Simulation summary

Formula, Space group, System, Method, Remark, Mean atomic volume [Å³/atom]
FeSi2Ti2, P4/mbm, +0.5% equibiaxial strain in (100), r2SCAN meta-GGA, doubtful, 14.1
CoNbO8Sr4, Cmmm, -, r2SCAN+rVV10, -, 13.3
OZr2, P4_2/mnm, -, PET-MAD-S 1.6 (machine-learned potential), -, 16.0
C2NbV2, R-3m, -, r2SCAN-L, -, 11.2
CrF4K, Cmcm, -, r2SCAN+U, -, 14.9
As4O12Si, Cmmm, -, r2SCAN meta-GGA, -, 9.2
CoNi5, Cmmm, -, EAM (force field), -, 10.9
SrCu3Ti4O12, Im-3, -, r2SCAN+U, -, 10.3